DFT results

## cubic BaSnO3 (Pm-3m)
AMSET (on r2SCAN's bands) results
μ_n (photodiode): 195.0 cm² V⁻¹ s⁻¹
hole mobility in the photodiode: 6.1 cm² V⁻¹ s⁻¹

## AsPO5 (P212121)
AMSET (on r2SCAN's bands) results
μ_n (photodiode): 80.0 cm² V⁻¹ s⁻¹
hole mobility in the photodiode: 3.6 cm² V⁻¹ s⁻¹

## SrGe2O5 (Pnma)
AMSET (on r2SCAN's bands) results
μ_n (photodiode): 30.9 cm² V⁻¹ s⁻¹
hole mobility in the photodiode: 0.3 cm² V⁻¹ s⁻¹

## LiCa2CuN2 (P42/mnm)
AMSET (on r2SCAN's bands) results
μ_n (photodiode): 26.1 cm² V⁻¹ s⁻¹
hole mobility in the photodiode: 3.6 cm² V⁻¹ s⁻¹